Calculated properties

K₂MnHfSe₄ (P2/m) | r²SCAN+rVV10 | electron effective mass: 0.54 m_e
LaTaN₂S (P4mm) | SCAN+rVV10 | electron effective mass: 0.49 m_e
baddeleyite-type TiO2 (P21/c), +1% uniaxial strain along [010] | GLLB-SC (remark: doubtful) | electron effective mass: 2.29 m_e [observed: unstrained TiO2 (anatase, I41/amd): electron mass = 1 m_e (smallest effective mass, slightly oxygen-deficient)]
K₂ZnCl₄ (dipotassium tetrachlorozincate) (Pna2₁) | r²SCAN+rVV10 | electron effective mass: 0.46 m_e
Rb2LiRh3F12 (R-3m) | DFT-r2SCAN | electron effective mass: 8.30 m_e
cubic double perovskite barium yttrium niobate | DFT-r2SCAN | electron effective mass: 0.78 m_e
Na2Ti(PO4)2 (P-3) | DFT-r2SCAN | electron effective mass: 8.10 m_e
Na2DyTmS4 (P2/m) | DFT-r2SCAN | electron effective mass: 0.57 m_e